First-principles data

- LaAlTe2 (Pm): r²SCAN+rVV10 and r²SCAN strongest infrared line 174 cm-1, strongest infrared line's intensity 297 km/mol, total infrared intensity 1096 km/mol, highest polar longitudinal frequency 292 cm-1
- K₈SnSb₄ (Fd-3m, no. 227): r²SCAN+rVV10 and r²SCAN strongest infrared line 122 cm-1, strongest infrared line's intensity 1008 km/mol, total infrared intensity 1175 km/mol, highest polar longitudinal frequency 167 cm-1
- CsLiCrO4 (P21/c): r2SCAN strongest infrared line 907 cm-1, strongest infrared line's intensity 708 km/mol, total infrared intensity 3292 km/mol, highest polar longitudinal frequency 1008 cm-1
- Rb₂AgNbS₄ (Fddd, no. 70): r²SCAN+rVV10 and r²SCAN strongest infrared line 416 cm-1, strongest infrared line's intensity 512 km/mol, total infrared intensity 1254 km/mol, highest polar longitudinal frequency 444 cm-1
- CaMgSe₂ (R-3m, no. 166): r2SCAN strongest infrared line 183 cm-1, strongest infrared line's intensity 1005 km/mol, total infrared intensity 1522 km/mol, highest polar longitudinal frequency 303 cm-1
- InGa2F9 (P321): r2SCAN strongest infrared line 554 cm-1, strongest infrared line's intensity 947 km/mol, total infrared intensity 3109 km/mol, highest polar longitudinal frequency 655 cm-1
- SnF₃ (Fm-3m, no. 225): r2SCAN strongest infrared line 485 cm-1, strongest infrared line's intensity 1138 km/mol, total infrared intensity 1474 km/mol, highest polar longitudinal frequency 583 cm-1
- Sr₄BiSbO (I4mm, no. 107): r²SCAN+rVV10 and r²SCAN strongest infrared line 294 cm-1, strongest infrared line's intensity 1450 km/mol, total infrared intensity 2909 km/mol, highest polar longitudinal frequency 333 cm-1
- Na₂MoO₃(SeO₃) (P2₁3, no. 198): r2SCAN strongest infrared line 689 cm-1, strongest infrared line's intensity 2227 km/mol, total infrared intensity 5643 km/mol, highest polar longitudinal frequency 925 cm-1
- Ag₂ZnSnTeS₃ (Cm, no. 8): r²SCAN+rVV10 and r²SCAN strongest infrared line 308 cm-1, strongest infrared line's intensity 310 km/mol, total infrared intensity 1844 km/mol, highest polar longitudinal frequency 351 cm-1
- ZrSnS3 (Pnma): r²SCAN+rVV10 and r²SCAN strongest infrared line 172 cm-1, strongest infrared line's intensity 1413 km/mol, total infrared intensity 3111 km/mol, highest polar longitudinal frequency 339 cm-1
- Zn3V2O8 (C2/c): r2SCAN strongest infrared line 731 cm-1, strongest infrared line's intensity 2502 km/mol, total infrared intensity 9876 km/mol, highest polar longitudinal frequency 987 cm-1
- Rb₂HPO₄·2H₂O (P2₁/c, no. 14): r2SCAN strongest infrared line 2590 cm-1, strongest infrared line's intensity 2787 km/mol, total infrared intensity 14649 km/mol, highest polar longitudinal frequency 3409 cm-1
- Sn₃TeS₈ (R-3m, no. 166): r²SCAN+rVV10 and r²SCAN strongest infrared line 134 cm-1, strongest infrared line's intensity 3068 km/mol, total infrared intensity 6554 km/mol, highest polar longitudinal frequency 351 cm-1
- La2OSeF2 (P63/m): r2SCAN strongest infrared line 223 cm-1, strongest infrared line's intensity 769 km/mol, total infrared intensity 3281 km/mol, highest polar longitudinal frequency 486 cm-1
- KCoP₃O₉ (P-6c2, no. 188): r²SCAN+U and HSE06 strongest infrared line 1242 cm-1, strongest infrared line's intensity 2313 km/mol, total infrared intensity 9381 km/mol, highest polar longitudinal frequency 1343 cm-1